| Formula | Space group | Method | Result |
|---|---|---|---|
| Rb₂ZrTe₃ | P2₁/c, #14 | r2SCAN+rVV10 | volume of the unit cell (24 atoms) 911.0 Å³ |
| Co₂Pt₃O₈ | R3̄m, #166 | r2SCAN+U | unit cell volume (hexagonal axes, Z = 3) 454.7 Å³ |
| HfS₂ (hafnium disulfide) | R3̄m, #166 | rev-vdW-DF2 | unit-cell volume (hexagonal axes) 204.6 Å³; number of atoms in the cell 9 |
| SrPdAl3 | I4mm | PBEsol | unit cell volume 205.0 Å³; number of formula units Z 2 |
| Zr2InH2 | I4/mmm | r2SCAN | cell volume 141.9 Å³; number of atoms in the cell 10 |
| CoAuSn₄ | P4/mmm, #123 | PBEsol | unit-cell volume 130.9 Å³; number of formula units Z 1 |
| W₂CoAl₅ | P4/mmm, #123 | MACE-MPA-0 (machine-learned potential) | cell volume 113.8 Å³; number of atoms in the cell 8 |
| LiAg3W2O8 | Pnnm | r2SCAN+U | conventional cell volume (Z = 4) 718.5 Å³; volume per atom 12.83 Å³ |
| CaCuP₂ | Cmcm, #63 | r2SCAN | conventional cell volume (Z = 4) 277.5 Å³ |
| RbCr₂O₆ | Fd3̄m, #227 | PET-OMat-S (machine-learned potential) | cell volume 964.4 Å³; number of atoms in the cell 72; volume per atom 13.39 Å³ |
| CsFeZrO4 | Imm2 | PBE+U | unit cell volume 623.0 Å³; number of atoms in the cell 28 |
| MgAuIn | P6̄2m, #189 | r2SCAN+rVV10 | unit cell volume (Z = 3) 179.0 Å³ |
| AlPO₄ (aluminum phosphate) | P6₃, #173 | r2SCAN | unit cell volume 691.9 Å³; number of atoms in the cell 36; volume per atom 19.22 Å³ |
| CaAu₂Al | P6₃/mmc, #194 | r2SCAN+SOC | unit-cell volume (8 atoms) 165.4 Å³ |
| MgLaMn₂Al | F222, #22 | PBEsol | volume of the conventional unit cell (Z = 4) 375.7 Å³; volume per atom 18.78 Å³ |
| CaGaH₅ | F4̄3m, #216 | Hartree-Fock | unit cell volume (28 atoms) 327.4 Å³ |
| willemite-II silicon nitride | - | PBEsol | conventional cell volume 269.2 Å³; number of atoms in the cell 28 |
| FeP (iron monophosphide) | I4₁md, #109 | PBEsol | cell volume 91.79 Å³; number of formula units Z 4 |
| Ba₂Mg₃Zr₂Co₂ | P2/m, #10 | PBE | conventional cell volume (Z = 1) 229.7 Å³ |
| MgSc3N | Cmmm | PBEsol | unit cell volume (20 atoms) 363.7 Å³ |
| Ba₂NiGe₃ | Fmmm, #69 | r2SCAN | volume of the unit cell (48 atoms) 1260 Å³ |
| (POBr₃)(Br₂) | P2₁/m, #11 | r2SCAN+D4 | unit cell volume (14 atoms) 477.0 Å³; volume per atom 34.07 Å³ |
| MoN | P63/mmc | PBEsol | volume of the conventional unit cell 78.48 Å³; number of atoms in the cell 8 |
| CdLaAuGa | F-43m | r2SCAN | unit cell volume (16 atoms) 364.3 Å³ |
| SiO₂ (silica) | C222₁, #20 | LDA | volume of the unit cell 308.9 Å³; number of formula units Z 8 |
| Y₂ScInN₄ | R3m, #160 | PET-MAD-S 1.6 (machine-learned potential) | volume of the unit cell (hexagonal axes) 319.1 Å³; number of atoms in the cell 24; volume per atom 13.30 Å³ |
| CsBr₂F | P4/mmm, #123 | PET-MAD-S 1.6 (machine-learned potential) | volume of the unit cell 134.6 Å³; number of formula units Z 1 |
| Li₄Cu₂Se₃ | I4/mmm, #139 | r2SCANh | unit cell volume (18 atoms) 305.1 Å³ |
| MnAu₈Cu₂ | C2/m, #12 | PBEsol | unit-cell volume (22 atoms) 347.6 Å³ |
| InTiO | P1, #1 | r2SCAN | cell volume V (156 atoms) 2479 Å³ |
| Ta5Mo3 | Pmm2 | r2SCAN | cell volume (8 atoms) 136.0 Å³ |
| Ti2TaAu2N2 | R-3m | r2SCAN | cell volume (hexagonal axes, Z = 3) 277.8 Å³ |